Computed values

- Ca2Pt5Be4 (Fmmm): r2SCAN meta-GGA resistivity times mean free path along worst axis 52.6 ×10⁻¹⁶ Ω m²
- plumboselite (Pb3O2(SeO3)): r2SCAN+rVV10 electrons per atom (filled shells, O 2p) 4.9, band centre from the valence band top (filled shells, O 2p) -2.84 eV
- Sn3O(PO4)3 (P21/m, No. 11): r2SCAN meta-GGA calculated band gap 0.0 eV
- CuGa2AsTe2 (I-4m2, No. 119), free holes: r2SCAN+SOC (remark: The undoped crystal's own electrons and holes change the coefficient by 10 μV/K or more up to 10¹⁹ per cm³ at 600 K and up to 10¹⁹ at 900 K, and the second set's often at heavier doping and lower temperature too. Those values, of which some even have their sign reversed, hang on the gap, and on giving electrons and holes the same relaxation time. r2SCAN usually makes a gap too narrow. HSE06 gives these bands a gap of 0.77 eV) Seebeck coefficient at 600 K (doping 1e+18 per cm³) 96 μV/K, Seebeck coefficient at 600 K (doping 1e+19 per cm³) 326 μV/K, Seebeck coefficient at 600 K (doping 1e+20 per cm³) 176 μV/K, Seebeck coefficient at 600 K (doping 1e+21 per cm³) 82 μV/K
- sanguite (KCuCl3) (P21/c, No. 14): r2SCAN+U nearest neighbours (Cu–Cl) 2.26 Å, nearest neighbours (K–Cl) 3.10 Å
- BaSrY2S5 (Cmcm, No. 63): r2SCAN meta-GGA net magnetic moment 0.0 μB/atom
- LaNi2As2 (P4/nmm): r2SCAN meta-GGA unscreened plasma energy of free electrons 3.69 eV, least unscreened plasma energy over polarisations 2.82 eV, lowest plasmon 16.15 eV, sunlight absorbed by an opaque piece 47 %, daylight through a 10 nm film 30 %, width of hyperbolic range 0.00 eV
- LaAg(SO4)2 (P-1, No. 2): r2SCAN meta-GGA gap slope with pressure 21.2 meV/GPa, calculated gap slope with log volume -1.53 eV, calculated least direct gap slope with log volume -1.50 eV, hydrostatic bulk modulus 72.4 GPa
- MgHfO3 (R3c, No. 161), electrons as charge carriers: r2SCAN+SOC Seebeck coefficient at 900 K (doping 1e+18 per cm³) -860 μV/K, Seebeck coefficient at 900 K (doping 1e+19 per cm³) -661 μV/K, Seebeck coefficient at 900 K (doping 1e+20 per cm³) -463 μV/K, Seebeck coefficient at 900 K (doping 1e+21 per cm³) -265 μV/K
- InTiSbO6 (P-31c, No. 163), free holes: r2SCAN+SOC (remark: The holes are so heavy that they may hop rather than move in bands, which the calculation assumes) Seebeck coefficient at 600 K (doping 1e+18 per cm³) 875 μV/K, Seebeck coefficient at 600 K (doping 1e+19 per cm³) 676 μV/K, Seebeck coefficient at 600 K (doping 1e+20 per cm³) 478 μV/K, Seebeck coefficient at 600 K (doping 1e+21 per cm³) 279 μV/K
- Ti2VTe4 (Cm, No. 8): r2SCAN shifted to the HSE06 gap refractive index at 589 nm (at 56° from c) 2.96, refractive index at 589 nm (at 35° from b) 2.99, refractive index at 589 nm (at 45° from a) 3.27
- CoB (Pnma, No. 62): r2SCAN+DMFT at 600 K with a fixed double counting, paramagnetic paramagnet's gap by DMFT 0.0 eV, mass enhancement by DMFT 1.28, instantaneous local moment by DMFT 1.38 μB, lasting local moment by DMFT 0.06 μB; vs experiment: band gap = 0 eV (a metal, no gap)